Computed values

Within HSE06, ZnPb$_{4}$Se$_{5}$ (R$\bar{3}$m, No. 166) is found to have a unit cell volume (hexagonal axes, 30 atoms) of 810.7 Å³.

HfMnSb$_{2}$ (P$\bar{3}$m1, No. 164) was studied in r2SCAN, where its unit cell volume (4 atoms) equals 93.67 Å³.

CdCl2-type NiI$_{2}$ (R$\bar{3}$m, No. 166) was studied in PBE0, where its cell volume (hexagonal axes, Z = 3) equals 304.4 Å³.

Within r2SCAN, Al$_{2}$Ga$_{6}$ZnTi$_{2}$Hf (P4/mmm, No. 123) is found to have a cell volume V (12 atoms) of 187.4 Å³ and a volume per atom of 15.62 Å³.

V$_{2}$Ca$_{3}$O$_{8}$ (C2/m, No. 12) was studied in r2SCAN, where its volume of the conventional unit cell (26 atoms) equals 336.4 Å³.

Within r2SCAN, Fe4Al3Si (I4/mmm) is found to have a cell volume V (16 atoms) of 187.0 Å³ and a volume per atom of 11.69 Å³.

Pt$_{2}$S$_{3}$ (R$\bar{3}$m, No. 166) was studied in r²SCAN+rVV10, where its unit cell volume (hexagonal axes, Z = 6) equals 540.0 Å³.

InO$_{2}$H (Pmn2$_{1}$, No. 31) was studied in r2SCAN, where its unit-cell volume (Z = 2) equals 80.24 Å³.

Within r2SCAN, AgCaTe$_{2}$ (P1, No. 1) is found to have a unit cell volume (Z = 20) of 2367 Å³ and a volume per atom of 29.59 Å³.

Within BEEF-vdW, Hf2Sn2O (P4/mmm) is found to have a unit cell volume (Z = 1) of 100.2 Å³.

Within HISS, Sn$_{2}$SrBa$_{3}$S$_{8}$ (C2, No. 5) is found to have a unit cell volume of 826.9 Å³, a number of formula units Z of 2 and a volume per atom of 29.53 Å³.

Within PBEsol, BiNa$_{2}$Cs (P$\bar{3}$m1, No. 164) is found to have a unit cell volume (Z = 2) of 306.1 Å³.

Within r2SCAN, Pd$_{3}$As (I$\bar{4}$, No. 82) is found to have a unit cell volume of 489.9 Å³ and a number of formula units Z of 8.

MnV5O12 (Amm2) was studied in r²SCANh, where its unit cell volume (36 atoms) equals 346.7 Å³.

ordered Mg$_{0.5}$Cd$_{0.5}$Y$_{3}$Sn$_{2}$ (P4/mmm, No. 123) was studied in MACE-MPA-0 (machine-learned potential), where its cell volume V (12 atoms) equals 326.4 Å³.

ZnNi$_{3}$Co (P2$_{1}$/m, No. 11) was studied in r2SCAN, where its conventional cell volume (Z = 2) equals 110.0 Å³ and its volume per atom equals 11.00 Å³.

Within PBEsol, Co$_{6}$Pd (C2/m, No. 12) is found to have a volume of the unit cell (14 atoms) of 154.9 Å³.

Within AM05, BO$_{2}$N (Pmm2, No. 25) is found to have a cell volume V of 38.25 Å³, a number of atoms in the cell of 4 and a volume per atom of 9.562 Å³.

Within r2SCAN, La4Cu3Sb8 (I-42m) is found to have a volume of the unit cell (30 atoms) of 795.9 Å³.

Within r²SCAN+rVV10, VS$_{2}$I$_{2}$ (P$\bar{1}$, No. 2) is found to have a volume of the unit cell of 276.1 Å³, a number of atoms in the cell of 10 and a volume per atom of 27.61 Å³.

Ti$_{2}$CS (P6$_{3}$/mmc, No. 194) was studied in PET-OMAD-S (machine-learned potential), where its unit-cell volume equals 96.68 Å³, its number of atoms in the cell equals 8 and its volume per atom equals 12.08 Å³.

Within r2SCAN, PbSrGe$_{2}$O$_{6}$ (Fm$\bar{3}$m, No. 225) is found to have a conventional cell volume of 448.7 Å³, a number of atoms in the cell of 40 and a volume per atom of 11.22 Å³.

Within r2SCAN, AgRhCu$_{2}$ (P3m1, No. 156) is found to have a unit cell volume (4 atoms) of 54.47 Å³.

Zn$_{2}$HgMgSe$_{4}$ (I$\bar{4}$2m, No. 121) was studied in r2SCAN, where its cell volume V equals 402.4 Å³ and its number of formula units Z equals 2.

Within HSE12s, VGdO$_{4}$ (P4/nbm, No. 125) is found to have a unit-cell volume (12 atoms) of 143.5 Å³.

In$_{3}$ReP$_{2}$ (P$\bar{6}$m2, No. 187) was studied in r²SCAN+rVV10, where its volume of the conventional unit cell equals 125.3 Å³, its number of atoms in the cell equals 6 and its volume per atom equals 20.89 Å³.

Au$_{3}$Co (R$\bar{3}$m, No. 166) was studied in r2SCAN, where its volume of the conventional unit cell (hexagonal axes) equals 195.1 Å³ and its number of formula units Z equals 3.

TiBO$_{3}$ (C2/c, No. 15) was studied in r²SCAN+U, where its unit cell volume (20 atoms) equals 189.8 Å³ and its volume per atom equals 9.490 Å³.

Within r²SCAN+rVV10, Be$_{2}$LiCsCl$_{6}$ (P1, No. 1) is found to have a conventional cell volume of 232.4 Å³ and a number of formula units Z of 1.

Within PBE, MoZrSe$_{5}$ (I4mm, No. 107) is found to have a unit cell volume (Z = 2) of 585.3 Å³.

body-centered cubic Li was studied in AM05, where its conventional cell volume equals 41.79 Å³ and its number of atoms in the cell equals 2.

Within r2SCAN, CsGaHP3O10 (C2) is found to have a cell volume V of 458.9 Å³ and a number of atoms in the cell of 32.